Computed values

Crystal & Space group & System & Method & Result \\
\hline
tetragonal HfSiC2 & P-4m2, no. 115 & - & DFT (PBEsol) & lowest optical phonon frequency at Γ (imaginary shown as negative) 212.3 cm⁻¹ \\
Ta2NbCN2 & P3m1 & - & DFT (PBEsol) & lowest optical phonon frequency at Γ (imaginary shown as negative) 119.0 cm⁻¹; phonon-limited basal-plane resistivity at 300 K 13.37 uOhm cm; ρph(300 K) along c 109.3 uOhm cm; electron-phonon coupling constant λ 0.269; electronic mean free path at T = 300 K 7.431 nm \\
rhombohedral ordered ZnSe0.5Te0.5 & R3m, no. 160 & +2% uniaxial deformation along [0001], cell otherwise fixed & Stillinger-Weber (force field) & lowest optical phonon frequency at Γ (imaginary shown as negative) 75.76 cm⁻¹ \\
tetragonal Ga2InPAs2 & I-4m2, no. 119 & - & PET-OMat-S (machine-learned potential) & lowest optical phonon frequency at Γ (imaginary shown as negative) 56.14 cm⁻¹ \\